Simulation summary

Measurements on Ca (Fm-3m) at ambient pressure find a resistivity of 3.6 μΩ cm (273 K). With r²SCAN, we obtain for fcc Ca (P = 2 GPa) an electron-phonon resistivity at 300 K of 8.4 μΩ-cm.
In the lab, bulk MgO (Fm-3m) shows a band gap of 7.7 eV (direct, optical). With HSE06@PBE, we obtain for MgO (110) (film thickness 6.0 Å) a calculated band-gap energy of 3.60 eV.
With r²SCAN, we obtain for MgHg$_2$N$_2$ in #164 a near-Fermi-level density of states (DOS, window half-width ≈ 0.2 eV) of 0.374 states/eV per atom.
Calculations on AgAuO$_2$ in #14 with DD-r2SCANH with spin-orbit coupling yield a calculated band-gap energy of 1.85 eV.
With r²SCAN, we obtain for ThAu$_2$P$_2$ in #141 a mass density of 10.39 g/cm³, a decomposition energy ΔE$_d$ (compound minus competing phases) of 76 meV/atom, an atomization energy per atom of 4.64 eV atom⁻¹ and a density of states at the Fermi energy of 0.01 per eV per atom.
With r2SCAN+rVV10, we obtain for RbNaTe in #62 a mass density of 3.69 g/cm³, a decomposition energy ΔE$_d$ (compound minus competing phases) of -48 meV/atom and an atomization energy per atom of 2.70 eV atom⁻¹.
Calculations on Ag$_2$CuSn in #31 (biaxially strained by -3.6% in the (001) plane, cell otherwise fixed) with GGA-PBE yield a calculated band-gap energy of 0.00 eV.
Calculations on Mg$_2$MnRh$_5$B$_2$ in #127 with r²SCAN yield a formation energy from the elements of -0.59 eV atom⁻¹.
Calculations on Li$_2$Mg$_2$In$_3$P$_5$ in #119 with r2SCAN+rVV10 yield a formation energy from the elements of -0.59 eV atom⁻¹.
Calculations on Li$_3$Sn in #166 with GGA-PBE yield a total magnetic moment per atom of 0.00 μ_B/atom.
With PET-OMat-S (machine-learned potential), we obtain for AlB2-type TiB$_2$ ((0001) plane strained biaxially by +1%) (remark: without LO-TO splitting) a top zone-centre optical mode of 846 cm-1.
With r²SCAN, we obtain for Be$_2$ZrF$_8$ in #82 an average volume per atom of 10.3 Å^3/atom.
Calculations on ScNiC in #131 with r2SCAN+rVV10 yield a spectral bandwidth of optical hyperbolicity of 0.16 eV, a chroma √(a*² + b*²) of 2, a color coordinate L* of 73, an a* (redness/greenness) of 2, a b* value of 1 and a minimum plasma energy over polarizations of 0.85 eV.
Calculations on YScIn$_2$N$_4$ in #119 with r²SCAN yield a conduction-band effective mass of 0.21 mₑ.
In experiments on unstrained PtCu3 (Pm-3m), the resistivity is 2.7 μΩ cm (298 K, ordered, phonon part only). In experiments on unstrained PtCu3 (ordered L1_2, Pm-3m), the resistivity is 2.7 μΩ cm (298 K, phonon part only, residual resistivity subtracted). With GGA-PBEsol, we obtain for PtCu3 in Pm-3m (+2.4% uniaxial strain along [001], other dimensions held) (remark: doubtful) an ab-plane electron-phonon resistivity at 300 K of 3.702 μΩ-cm, a phonon-induced electrical resistivity in the c direction at 300 K of 3.864 μΩ-cm, a dimensionless electron–phonon coupling λ$_{el}$-ph of 0.158 and an electronic MFP λ$_e$ (T = 300 K) of 26.85 nm.
With PBE+U, we obtain for Rb2Li3VO4 in Ibam a total magnetic moment per atom of 0.20 μ_B/atom.